DFT results

Formula & Space group & Method & States at the Fermi level per eV per atom of its element (Sr 4d) & States at the Fermi level per eV per atom of its element (Sn 5s) & States at the Fermi level per eV per atom of its element (Sn 5p) & States at the Fermi level per eV per atom of its element (Te 5s) & States at the Fermi level per eV per atom of its element (Te 5p) \\
\hline
SrSn$_2$Te$_4$ & Cmcm & r2SCAN+rVV10 & 0.012 & 0.022 & 0.031 & 0.006 & 0.055 \\